RbErO₂(0001)/SnO₂(101) interface by r²SCAN+rVV10 -> ideal work of separation 0.623 J/m², minimum atom–atom distance between film and substrate 2.97 angstrom, interfacial dipole -4.10 eV
ZrSn₂O₆ (space group No. 162) by r2SCAN meta-GGA -> slope of Eg versus pressure 37.4 meV/GPa, theoretical band gap volume deformation potential -7.40 eV, theoretical derivative of the smallest direct gap with respect to ln V -7.40 eV, hydrostatic bulk modulus 198 GPa